DFT results

1. Sr2PO3N [Pnma], Sr vacancy, site 4c at 0.16 0.25 0.58, in the growth that favours it most: r2SCAN with HSE06 band edges defect formation enthalpy with the Fermi energy at midgap 1.71 eV
2. Mg₃O₆W [P2₁/c, monoclinic]: r2SCAN shifted to the HSE06 gap static index of refraction (electronic only) 2.05, electronic contribution to the dielectric constant 4.20, real refractive index (589 nm) 2.11, Δn(λ → ∞) 0.060, refractive-index anisotropy at 589 nm 0.071, Abbe value 24
3. MoCoRh5Pb [Pmmm]: r2SCAN near-Fermi-level density of states (DOS, window half-width ≈ 0.2 eV) 0.720 states/eV per atom
4. LaAu4Ge [Cmcm]: r2SCAN electric field gradient V_zz at La -3.54 ×10²¹ V/m², absolute value of eQV_zz/h at the lanthanum nucleus 17.6 MHz, highest ν_NQR(La) 3.65 MHz, electric field gradient V_zz at Ge 3.58 ×10²¹ V/m², quadrupole asymmetry parameter for germanium 0.27
5. wurtzite-stannite copper cadmium germanium selenide, Cd_Cu center, in the growth that favours it most: r2SCAN with HSE06 band edges defect formation enthalpy with the Fermi energy at midgap 0.36 eV
6. CrO₄Sn [I4̄m2, tetragonal]: r2SCAN+U μ_Cr 1.90 μB
7. X2-YSO, Yᵢ center: HSE06 (remark: further charges may be stable) transition level ε(3+/2+) measured from the VBM 5.12 eV, transition level ε(3+/2+) measured down from the CBM 1.38 eV, transition level ε(2+/1+) measured from the VBM 5.22 eV, transition level ε(2+/1+) measured down from the CBM 1.28 eV
8. RhSbAs [P21/c]: r2SCAN compression modulus 131 GPa
9. C₁₂H₁₇NS [P2₁, monoclinic]: r2SCAN+rVV10 electron mass parallel to the b-axis 6.0 m₀, electron effective mass m* along a direction tilted 6° from the reciprocal axis a* 9.3 m₀, effective mass of electrons at an angle of 6° to the crystallographic c axis 15 m₀
10. AlF₇MgNa₂ weberite: r2SCAN (remark: has imaginary modes) most negative vibrational frequency of the lattice -17 cm⁻¹, maximum phonon wavenumber 727 cm⁻¹, frequency of the uppermost LO branch as q → 0 727 cm⁻¹
11. AlB2-type tantalum diboride: PBEsol elastic stiffness c13 209.1 GPa, elastic stiffness c33 487.0 GPa, elastic stiffness c44 232.2 GPa, ν (Hill average) 0.224, longitudinal sound speed in the polycrystalline material 6.998 km/s, v_t (polycrystal) 4.173 km/s
12. ClH₆N₂Rb [Ibam, orthorhombic]: r2SCAN+rVV10 Rb 4p electron count per atom (filled states) 6.0, occupied Rb 4p band centre relative to the VBM -9.01 eV, N 2p electron count per atom (filled states) 4.4, occupied N 2p band centre relative to the VBM -3.58 eV, H 1s electron count per atom (filled states) 0.5, occupied H 1s band centre relative to the VBM -5.47 eV
13. Cu2Au8Al [C2/m]: r2SCAN absolute value of eQV_zz/h at the aluminum nucleus 4.62 MHz, highest ν_NQR(Al) 1.26 MHz
14. CaBi2ZrO6 [R3]: r2SCAN (remark: signs depend on the cell's orientation) ionic contribution to the electro-optic coefficient r33 -11.8 pm/V, ionic contribution to the electro-optic coefficient r13 -10.5 pm/V, ionic contribution to the electro-optic coefficient r51 -8.49 pm/V, ionic contribution to the electro-optic coefficient r22 -6.17 pm/V, ionic contribution to the electro-optic coefficient r41 -4.13 pm/V, ionic contribution to the electro-optic coefficient r11 -3.30 pm/V
15. Rh₃Ti₂Zn [P3̄m1, trigonal]: r2SCAN volume-specific absorption cross-section σ_abs/V of a small sphere in H₂O (400–700 nm) 8.4 μm²/μm³, volume-specific absorption cross-section σ_abs/V of a small sphere in H₂O (700–1350 nm) 4.5 μm²/μm³
16. ordered GaSb₀.₅P₀.₅ [P4̄m2, tetragonal]: r2SCAN+rVV10 rms atomic displacement of gallium per Cartesian direction at 0 K 0.044 Å, rms atomic displacement of antimony per Cartesian direction at 0 K 0.037 Å, rms atomic displacement of phosphorus per Cartesian direction at 0 K 0.049 Å
17. tetragonal silicon disulfide, +1.6% biaxial strain in the (001) plane, other dimensions held: PET-OMat-S (machine-learned potential) frequency of the lowest Γ-point optical mode (negative values denote imaginary frequencies) 103.6 cm⁻¹
18. B₂GaN₂P [I4̄m2, tetragonal]: PBEsol+D3 frequency of the lowest Γ-point optical mode (negative values denote imaginary frequencies) 217.6 cm⁻¹
19. BCl₂KO₃Zn₂ [R32, rhombohedral], F_O center: r2SCAN with HSE06 band edges transition level ε(1+/1-) measured from the VBM 3.96 eV, transition level ε(1+/1-) measured down from the CBM 1.63 eV
20. Rh5AgIn4 [P4/mmm]: r2SCAN L* (CIELAB colour) 77, a* (CIELAB colour) -1, yellowness (b*) 4, chroma in the CIE L*a*b* colour space 4
21. AlCCoFe₂ [P4/mmm, tetragonal], at 6 GPa: PBEsol+DMFT maximum PM-phase persistent d-shell moment 0.589 μB, max. d-shell μ_inst 1.789 μB, QP mass enhancement 1.807
22. CuGaSr₂ [R3m, rhombohedral]: r2SCAN compression modulus 21 GPa
23. C₁₀H₂₂MnN₄O₁₆P₄ [P1̄, triclinic]: r2SCAN+U+rVV10 average partial charge on nitrogen by Bader partitioning -1.35 e, average partial charge on hydrogen by Bader partitioning 0.41 e, average partial charge on manganese by Bader partitioning 1.63 e, average partial charge on carbon by Bader partitioning 0.34 e, average partial charge on phosphorus by Bader partitioning 3.61 e, average partial charge on oxygen by Bader partitioning -1.44 e
24. C14H12Cl2CuN4S2 [P21]: r2SCAN+rVV10 energy above the ground-state hull 211 meV per atom, atomization energy per atom 4.91 eV/atom, density 1.90 g/cc
25. GaMnNa₂S₄ [I4̄, tetragonal]: r2SCAN ab-plane hole mass 1.8 m₀, m_h* along c 2.7 m₀
26. ErAl3Ge3 [R-3], (11-23) surface: r2SCAN surface energy γ 0.73 J/m^2
27. CeCo₂MgP₂ [P3̄m1, trigonal]: PBEsol computed band gap E_g 0.00 eV
28. AsNb₄Ni [P4/mcc, tetragonal]: r2SCAN reflectance at 450 nm 55 %, reflectance at 550 nm 59 %, reflectance at 633 nm 60 %, reflectance at 650 nm 61 %
29. C2/m Lu2Si2O7(010) on R-3c Ba3W2O9(11-23): r2SCAN+rVV10 with HSE06 band edges valence band discontinuity ΔE_v (positive if higher in Lu₂Si₂O₇) 0.392 eV, conduction band discontinuity ΔE_c (positive if higher in Lu₂Si₂O₇) 2.19 eV
30. MgHf2Ni4Al [P-3m1], (10-10) surface, 3.6 Å film: PBEsol workfunction 3.86 eV
31. BCo₂Pd [Cmcm, orthorhombic]: r2SCAN (remark: doubtful) V/N 10.5 Å^3/atom
32. film of tetragonal FePt(001) on orthorhombic Bi₂TeO₆(010): r2SCAN+rVV10 (remark: this method failed a lab check: work of separation) W_sep 2.81 J/m^2